Computed values

- rhombohedral GdCuO₂ in R-3m: hybrid DFT (HSE06) wavenumber of the strongest Raman band above 50 cm⁻¹ at the HSE06 level 356 1/cm, HSE06 Raman efficiency of the most intense line above 50 cm⁻¹ 93.6 10⁻⁹ per cm and steradian, HSE06 Raman efficiency summed over all non-longitudinal modes above 50 cm⁻¹ 101.1 10⁻⁹ per cm and steradian, fraction of the total integrated Raman intensity in the strongest peak (HSE06) 93 %, highest Γ-point phonon frequency without LO–TO splitting (HSE06) 665 1/cm